Task: estimate the PET-MAD-S 1.6 (machine-learned potential) result for WMoP3Bi (Cm).
Answer: unit cell volume (Z = 2) 204.7 Å³ and volume per atom 17.06 Å³

Q: What does HISS give for TiAuIn$_{2}$ (P4/mmm)?
A: The unit cell volume is 75.42 Å³, the number of formula units Z is 1 and the volume per atom is 18.86 Å³.